layered RhLiO2; DFT-PBEsol; C_p at 300 K 79.28 J/(mol K); standard entropy at 298.15 K 69.04 J/(mol K); directionally averaged long-wavelength refractive index 2.729
body-centered cubic potassium (K), pressure: 4 GPa; DFT-PBEsol; C_p at 300 K 25.30 J/(mol K); standard entropy at 298.15 K 51.48 J/(mol K); vs experiment: K (Im-3m) at ambient pressure: standard entropy 64.18 J/(mol K) (298.15 K); K (bcc, Im-3m) at ambient pressure: heat capacity 29.6 J/(mol K) (298 K)